Calculated properties

Al4SnO7 [Pmn21, no. 31] | DFT-r2SCAN | position of the strongest Raman peak: 151 1/cm | strongest Raman peak area as % of total spectral area: 24 | absolute Raman efficiency of the dominant peak: 52 ×10⁻⁹ per cm per sr | Raman scattering efficiency integrated over the whole spectrum: 210 ×10⁻⁹ per cm per sr | isotropic average of the electronic dielectric tensor: 3.04
Ba3Sn2O7 [Cmmm, no. 65], Cl incorporated on the O sublattice (site 4 of 4), substitution level 1/14 | DFT-PBEsol | substitutional energy: 0.70 eV